Simulation summary

PBEsol+DMFT gives Sr3MnN3 (P63/m) (+1% biaxial strain in the (0001) plane, other dimensions held) a Sommerfeld coefficient γ of 48.251 mJ/(mol K²). PBEsol+DMFT predicts that orthorhombic Mn$_5$Os intermetallic (Cmmm) has a Sommerfeld coefficient γ of 45.552 mJ/(mol K²). PBEsol+DMFT gives orthorhombic LaY$_3$Co$_4$ intermetallic (Imm2) a Sommerfeld coefficient γ of 68.384 mJ/(mol K²). PBEsol+DMFT predicts that monoclinic TiAgIn intermetallic (C2/m) has a Sommerfeld coefficient γ of 14.178 mJ/(mol K²). PBEsol+DMFT gives cubic Nd$_3$FeSn intermetallic (Pm$\bar{3}$m) (at the lattice parameters of Sc$_3$FeSn) a Sommerfeld coefficient γ of 8.480 mJ/(mol K²). PBEsol+DMFT gives orthorhombic MoAs$_2$ (molybdenum arsenide) (Cmc2$_1$) (under biaxial strain of -2% in the (001) plane) a Sommerfeld coefficient γ of 1.512 mJ/(mol K²). PBEsol+DMFT gives a (110) slab of orthorhombic TiMoAl$_4$ intermetallic (Imma) (8.2 Å thin film) a Sommerfeld coefficient γ of 14.610 mJ/(mol K²). PBEsol+DMFT predicts that orthorhombic SrPd$_2$Pt$_2$Ag intermetallic (Imm2) has a Sommerfeld coefficient γ of 5.778 mJ/(mol K²). PBEsol+DMFT gives HfNi7 (P-6m2) (+2.4% shear strain between [1-100] and [0001]) a Sommerfeld coefficient γ of 60.784 mJ/(mol K²). PBEsol+DMFT gives trigonal Mo$_2$CrRuN$_4$ (molybdenum chromium ruthenium nitride) (P3m1) (9% unlike-species pairs, P3m1 ordering) a Sommerfeld coefficient γ of 19.704 mJ/(mol K²). PBEsol+DMFT predicts that monoclinic Fe$_2$CoMn$_3$ intermetallic (P2/m) has a Sommerfeld coefficient γ of 39.576 mJ/(mol K²). PBEsol+DMFT gives tetragonal Y$_5$NiS$_4$ (yttrium nickel sulfide) (I4/m) a Sommerfeld coefficient γ of 17.75 mJ/(mol K²). PBEsol+DMFT predicts that orthorhombic Sc$_2$TiN$_2$ (scandium titanium nitride) (Immm) has a Sommerfeld coefficient γ of 8.555 mJ/(mol K²). PBEsol+DMFT gives the (110) surface of Ti8N3O2 (C2/m) (5.0 Å film) a Sommerfeld coefficient γ of 38.70 mJ/(mol K²). PBEsol+DMFT gives ZrTiFe2 (P4/mmm) a Sommerfeld coefficient γ of 4.812 mJ/(mol K²). PBEsol+DMFT predicts that monoclinic TiTeH$_2$ (Cm) has a Sommerfeld coefficient γ of 2.144 mJ/(mol K²). PBEsol+DMFT predicts that orthorhombic ordered Mo$_{0.25}$W$_{0.75}$ (Immm) (at the lattice parameters of TaW$_3$) has a Sommerfeld coefficient γ of 1.163 mJ/(mol K²). PBEsol+DMFT gives Co6AgIrAl8 (No. 221) a Sommerfeld coefficient γ of 28.16 mJ/(mol K²). PBEsol+DMFT gives the (100) surface of Mo2Co3Si4 (Imm2) (7.7 Å film) a Sommerfeld coefficient γ of 11.979 mJ/(mol K²). PBEsol+DMFT predicts that orthorhombic NiB (nickel boride) (Pnma) has a Sommerfeld coefficient γ of 2.078 mJ/(mol K²). PBEsol+DMFT gives rhombohedral Ru$_2$RhNi$_2$Ga$_5$ intermetallic (R$\bar{3}$m) (+1% [0001] uniaxial strain, lateral dimensions fixed) a Sommerfeld coefficient γ of 10.25 mJ/(mol K²). PBEsol+DMFT gives monoclinic NbMoAs$_2$ (niobium molybdenum arsenide) (Pc) a Sommerfeld coefficient γ of 4.960 mJ/(mol K²). PBEsol+DMFT predicts that monoclinic ordered LuCuCoAs$_{0.5}$P$_{1.5}$ (C2) has a Sommerfeld coefficient γ of 4.655 mJ/(mol K²). PBEsol+DMFT predicts that orthorhombic Co$_4$Al$_3$Ni intermetallic (Immm) (at the lattice parameters of Co$_4$Pt$_3$Ni) has a Sommerfeld coefficient γ of 63.296 mJ/(mol K²). PBEsol+DMFT gives rhombohedral CoPdNi$_3$ intermetallic (R3m) a Sommerfeld coefficient γ of 94.85 mJ/(mol K²). PBEsol+DMFT gives orthorhombic Zr$_3$Rh$_2$PdAlIn$_2$ (Amm2) a Sommerfeld coefficient γ of 12.348 mJ/(mol K²). PBEsol+DMFT gives cubic NbPt$_3$ intermetallic (Pm$\bar{3}$m) a Sommerfeld coefficient γ of 17.344 mJ/(mol K²). PBEsol+DMFT gives orthorhombic Nb$_2$HfC$_3$ (niobium hafnium carbide) (Immm) a Sommerfeld coefficient γ of 4.500 mJ/(mol K²). PBEsol+DMFT gives tetragonal Nb$_4$CoAs (niobium cobalt arsenide) (P4/mcc) a Sommerfeld coefficient γ of 11.832 mJ/(mol K²). PBEsol+DMFT gives VGe (P213) (on the lattice of RuGe) a Sommerfeld coefficient γ of 3.220 mJ/(mol K²). PBEsol+DMFT gives a (100) slab of monoclinic NbW$_4$Mo intermetallic (C2/m) (7.8 Å thin film) a Sommerfeld coefficient γ of 11.052 mJ/(mol K²). PBEsol+DMFT gives trigonal Nb$_2$ZrS$_4$Te$_2$ (P$\bar{3}$m1) a Sommerfeld coefficient γ of 19.557 mJ/(mol K²).